Computed values

Task: estimate the r2SCAN with HSE06 band edges result for F on O's site in HfZrO4 (P-1) (site 2i at 0.43 0.17 0.34, in the growth that favours it most) (remark: further charges may be stable).
Answer: formation energy (charge +1, Fermi level at VBM) -4.25 eV and formation energy (charge 0, Fermi level at VBM) 0.63 eV

Q: What does r2SCAN with HSE06 band edges give for a Ca-on-In antisite defect in CaInF5 (C2/c, no. 15) (in the growth that favours it most) (remark: further charges may be stable)?
A: The formation energy (charge +1, Fermi level at VBM) is 1.87 eV, the formation energy (charge 0, Fermi level at VBM) is 0.99 eV and the formation energy (charge -1, Fermi level at VBM) is 4.30 eV.